DFT results

formula & space group & functional & result \\
\hline
Ba$_4$BiTe$_2$Br & I4/mmm & GAM & unit cell volume (Z = 2) 744.5 Å³ \\
BaCu2Al & R-3m & PET-MAD-S 1.6 (machine-learned potential) & unit-cell volume (hexagonal axes) 277.3 Å³; number of atoms in the cell 12; volume per atom 23.11 Å³ \\
Ca$_2$MgPdCd & Imm2 & PET-OMat-S (machine-learned potential) & unit cell volume (Z = 2) 260.1 Å³; volume per atom 26.02 Å³ \\
Na$_2$ZnPH & P2$_1$/m & r²SCAN & volume of the unit cell 169.5 Å³; number of formula units Z 2 \\
Ni$_2$Al & P-3m1 & GGA-PBEsol & conventional cell volume (Z = 2) 67.13 Å³ \\
Ni$_2$Ga$_2$Al & P-3m1 & optB86b-vdW & cell volume 68.39 Å³; number of atoms in the cell 5 \\
WLi & Pmma & r²SCAN & unit-cell volume 64.30 Å³; number of formula units Z 2 \\
TiNb2TaC4 & P2/m & PET-MAD-S 1.6 (machine-learned potential) & cell volume V 87.62 Å³; number of formula units Z 1; volume per atom 10.95 Å³ \\
KYHf$_2$S$_6$ & Amm2 & WC & volume of the conventional unit cell (20 atoms) 482.3 Å³; volume per atom 24.12 Å³ \\
ZrHg & P4/mmm & r²SCAN & cell volume 42.48 Å³; number of formula units Z 1; volume per atom 21.24 Å³ \\
MnNpO$_4$ & Cmmm & r2SCAN+U & unit cell volume (12 atoms) 153.2 Å³; volume per atom 12.77 Å³ \\
Na$_3$Li$_5$Si$_2$O$_8$ & I4$_1$ & r²SCAN & conventional cell volume (144 atoms) 1531 Å³; volume per atom 10.63 Å³ \\
Ag$_2$CdSiSe$_2$S$_2$ & C2 & HSE & unit-cell volume (Z = 2) 385.8 Å³ \\
LaCu$_2$P$_2$ & P-3m1 & GGA-PBEsol & unit cell volume 88.98 Å³; number of atoms in the cell 5 \\
MnNi$_5$ & Cmmm & HSEsol & unit cell volume 131.6 Å³; number of formula units Z 2 \\
V$_2$TiC$_3$ & P-3m1 & PET-MAD-S 1.6 (machine-learned potential) & unit-cell volume (6 atoms) 56.05 Å³ \\
CsGdO2 & P63/mmc & r²SCAN & volume of the conventional unit cell 152.7 Å³; number of atoms in the cell 8 \\
MoCrS4 & P-6m2 & r2SCAN+rVV10 & volume of the conventional unit cell (Z = 1) 103.0 Å³ \\
ScTaN$_2$ & P6$_3$/mmc & r2SCAN+SOC & cell volume V (8 atoms) 85.71 Å³ \\
rock-salt tin telluride & Fm-3m & rVV10 & volume of the conventional unit cell (8 atoms) 271.1 Å³ \\
SrLi$_2$GeS$_2$Se$_2$ & C2 & HSE & volume of the unit cell 362.4 Å³; number of atoms in the cell 16 \\
Cs2HgSe2 & C2/m & HSE & conventional cell volume (10 atoms) 455.1 Å³; volume per atom 45.51 Å³ \\
Na$_2$CuVO$_4$ & Pmn2$_1$ & r²SCAN & volume of the unit cell (Z = 2) 211.7 Å³ \\
ScIr7 & Fm-3m & r²SCAN & cell volume V (32 atoms) 465.0 Å³; volume per atom 14.53 Å³ \\